crystal & space group & case & method & remark & result \\
\hline
TiSiO4 & F-43m & interstitial H, in the growth that favours it most & r2SCAN with HSE06 band edges & - & charge-state +1 formation energy (E_F at the VB maximum) -1.75 eV; charge-state 0 formation energy (E_F at the VB maximum) 2.40 eV; charge-state -1 formation energy (E_F at the VB maximum) 7.10 eV \\
zinc telluride & F-43m & Ti at the Zn position (TiZn), under the most favorable growth conditions for the defect & r2SCAN+rVV10 with HSE06 band edges & - & charge-state +2 formation energy (E_F at the VB maximum) 0.18 eV; charge-state +1 formation energy (E_F at the VB maximum) 0.33 eV; charge-state 0 formation energy (E_F at the VB maximum) 1.10 eV; charge-state -1 formation energy (E_F at the VB maximum) 3.59 eV \\
magnesium boron nitride & P4/mmm & Si at the B position (SiB), under the most favorable growth conditions for the defect & r2SCAN with HSE06 band edges & further charges may be stable & charge-state -1 formation energy (E_F at the VB maximum) 3.43 eV; charge-state -2 formation energy (E_F at the VB maximum) 4.51 eV; charge-state -3 formation energy (E_F at the VB maximum) 6.34 eV \\
Cd5Se4S & P3m1 & vacancy on the Se sublattice (VSe), 1b position, (x, y, z) = (1/3, 2/3, 0.82), growth chemical potentials giving the defect its lowest E_form & r2SCAN+rVV10 with HSE06 band edges & further charges may be stable & charge-state +2 formation energy (E_F at the VB maximum) -0.30 eV; charge-state +1 formation energy (E_F at the VB maximum) 0.90 eV; charge-state 0 formation energy (E_F at the VB maximum) 1.16 eV \\
chalcopyrite zinc silicon arsenide & - & Cr at the Zn position (CrZn), under the most favorable growth conditions for the defect & r2SCAN with HSE06 band edges & - & charge-state +2 formation energy (E_F at the VB maximum) 1.19 eV; charge-state +1 formation energy (E_F at the VB maximum) 0.73 eV; charge-state 0 formation energy (E_F at the VB maximum) 1.08 eV; charge-state -1 formation energy (E_F at the VB maximum) 2.14 eV \\
Cu2ZrTe3 & C2/m & interstitial Zr (Zr_i), under the most favorable growth conditions for the defect & r2SCAN+rVV10 with HSE06 band edges & further charges may be stable & charge-state +3 formation energy (E_F at the VB maximum) 2.09 eV; charge-state +2 formation energy (E_F at the VB maximum) 2.31 eV \\
Ag8GeS6 & Pna21 & antisite S on the Ge sublattice (SGe), under the most favorable growth conditions for the defect & r2SCAN with HSE06 band edges & further charges may be stable & charge-state +2 formation energy (E_F at the VB maximum) 0.60 eV; charge-state +1 formation energy (E_F at the VB maximum) 0.97 eV; charge-state 0 formation energy (E_F at the VB maximum) 1.57 eV \\
Cd3SeS2 & Fdd2 & interstitial S (S_i), under the most favorable growth conditions for the defect & r2SCAN+rVV10 with HSE06 band edges & - & charge-state +1 formation energy (E_F at the VB maximum) 1.10 eV; charge-state 0 formation energy (E_F at the VB maximum) 1.52 eV \\
Dy3AgGeS7 & P63 & Ag on Dy's site, in the growth that favours it most & r2SCAN with HSE06 band edges & further charges may be stable & charge-state -1 formation energy (E_F at the VB maximum) 2.32 eV; charge-state -2 formation energy (E_F at the VB maximum) 3.29 eV; charge-state -4 formation energy (E_F at the VB maximum) 8.75 eV \\
zinc aluminum telluride & I-4 & antisite Te on the Zn sublattice (TeZn), under the most favorable growth conditions for the defect & r2SCAN+rVV10 with HSE06 band edges & - & charge-state +2 formation energy (E_F at the VB maximum) 0.56 eV; charge-state +1 formation energy (E_F at the VB maximum) 0.75 eV; charge-state 0 formation energy (E_F at the VB maximum) 1.40 eV; charge-state -1 formation energy (E_F at the VB maximum) 2.90 eV; charge-state -2 formation energy (E_F at the VB maximum) 4.44 eV \\
tetragonal zirconia & - & N at the O position (NO), under the most favorable growth conditions for the defect & r2SCAN with HSE06 band edges & further charges may be stable & charge-state +3 formation energy (E_F at the VB maximum) -4.31 eV; charge-state +1 formation energy (E_F at the VB maximum) -0.40 eV; charge-state 0 formation energy (E_F at the VB maximum) 2.61 eV; charge-state -1 formation energy (E_F at the VB maximum) 4.24 eV \\
α-alumina & R-3c & Si at the Al position (SiAl), under the most favorable growth conditions for the defect & r2SCAN with HSE06 band edges & - & charge-state +1 formation energy (E_F at the VB maximum) -3.33 eV; charge-state -1 formation energy (E_F at the VB maximum) 11.39 eV \\
calcium azide & Fddd & O at the N position (ON), 32h position, fractional coordinates 0.03, 0.31, 1.0, at the chemical potentials of the compound's decomposition products & r2SCAN with HSE06 band edges & - & charge-state +1 formation energy (E_F at the VB maximum) 2.05 eV; charge-state 0 formation energy (E_F at the VB maximum) 3.85 eV; charge-state -1 formation energy (E_F at the VB maximum) 6.40 eV; charge-state -2 formation energy (E_F at the VB maximum) 11.45 eV \\
MgSeO4 & Pnma & S on O's site, site 4c at 0.12 0.25 0.79, in equilibrium with the phases into which the crystal would decompose & r2SCAN with HSE06 band edges & further charges may be stable & charge-state +2 formation energy (E_F at the VB maximum) 3.61 eV; charge-state +1 formation energy (E_F at the VB maximum) 5.21 eV; charge-state 0 formation energy (E_F at the VB maximum) 7.25 eV \\
Zn2Ti3O8 & P4332 & Al at the Ti position (AlTi), under the most favorable growth conditions for the defect & r2SCAN with HSE06 band edges & further charges may be stable & charge-state +1 formation energy (E_F at the VB maximum) 1.26 eV; charge-state 0 formation energy (E_F at the VB maximum) 1.91 eV; charge-state -1 formation energy (E_F at the VB maximum) 3.01 eV \\
Mg4ZnSe5 & R3m & F at the Se position (FSe), lattice site 3a (0 0 0.75), growth environment most favourable for its incorporation & r2SCAN+rVV10 with HSE06 band edges & - & charge-state +1 formation energy (E_F at the VB maximum) -0.27 eV; charge-state -1 formation energy (E_F at the VB maximum) 4.81 eV \\
GeSiSe3 & C2/m & As at the Ge position (AsGe), under the most favorable growth conditions for the defect & r2SCAN+rVV10 with HSE06 band edges & - & charge-state +1 formation energy (E_F at the VB maximum) 0.32 eV; charge-state -1 formation energy (E_F at the VB maximum) 1.85 eV \\
InAsSe3 & C2/m & Mg at the In position (MgIn), under the most favorable growth conditions for the defect & r2SCAN+rVV10 with HSE06 band edges & further charges may be stable & charge-state +1 formation energy (E_F at the VB maximum) 1.64 eV; charge-state 0 formation energy (E_F at the VB maximum) 0.70 eV; charge-state -1 formation energy (E_F at the VB maximum) 0.99 eV \\
carbon & Fd-3m & Ga at a substitutional site (GaC), under the most favorable growth conditions for the defect & r2SCAN with HSE06 band edges & further charges may be stable & charge-state 0 formation energy (E_F at the VB maximum) 8.67 eV; charge-state -1 formation energy (E_F at the VB maximum) 9.99 eV \\
molybdenum dinitride & P63/mmc & H interstitial (H_i), under the most favorable growth conditions for the defect & r2SCAN with HSE06 band edges & - & charge-state +1 formation energy (E_F at the VB maximum) 2.28 eV; charge-state 0 formation energy (E_F at the VB maximum) 3.80 eV; charge-state -1 formation energy (E_F at the VB maximum) 5.88 eV \\
strontium gallate & P21 & vacancy on the O sublattice (VO), lattice site 2a (0.43 0.17 0.26), growth environment most favourable for its incorporation & r2SCAN with HSE06 band edges & further charges may be stable & charge-state +2 formation energy (E_F at the VB maximum) -3.91 eV; charge-state +1 formation energy (E_F at the VB maximum) -1.21 eV; charge-state 0 formation energy (E_F at the VB maximum) 0.69 eV \\
Ag2HgGeTe2S2 & C2 & vacancy on the Ag sublattice (VAg), under the most favorable growth conditions for the defect & r2SCAN+rVV10 with HSE06 band edges & - & charge-state 0 formation energy (E_F at the VB maximum) 0.67 eV; charge-state -1 formation energy (E_F at the VB maximum) 0.71 eV \\
hafnium disulfide & R-3m & Ta at the Hf position (TaHf), under the most favorable growth conditions for the defect & r2SCAN+rVV10 with HSE06 band edges & further charges may be stable & charge-state +1 formation energy (E_F at the VB maximum) -0.67 eV; charge-state -1 formation energy (E_F at the VB maximum) 2.61 eV \\
Cu2Ga2SeS3 & #5 & Dy on the Cu site, optimal growth conditions for forming the defect & r2SCAN with HSE06 band edges & further charges may be stable & charge-state +2 formation energy (E_F at the VB maximum) 0.83 eV; charge-state +1 formation energy (E_F at the VB maximum) 2.21 eV; charge-state 0 formation energy (E_F at the VB maximum) 3.50 eV \\